crystal	space group	method	cross-section at the first peak of the O K edge with a whole hole [Mb]	first peak of the O K edge with a whole hole [eV]	first inflection of the O K edge with a whole hole [eV]	tallest peak of the O K edge with a whole hole [eV]
AlFe$_{2}$O$_{4}$ spinel	Fd-3m, No. 227	r²SCAN, with a whole hole	0.396	532.9	530.3	540.4